Computed values

Task: estimate the r²SCAN+rVV10 result for ordered Y<sub>2</sub>Sn<sub>0.5</sub>Ge<sub>0.5</sub>Te (I-4m2, tetragonal).
Answer: elastic constant (C11) 162 GPa, elastic constant (C12) 16.3 GPa, elastic constant (C13) 17.7 GPa, elastic constant (C33) 139 GPa, elastic constant (C44) 27.1 GPa and elastic constant (C66) 28.5 GPa